Calculated properties

When rhombohedral LaMgAuAg (R3m, rhombohedral) is calculated with GGA-PBEsol, the bulk modulus B<sub>0</sub> is 68 GPa.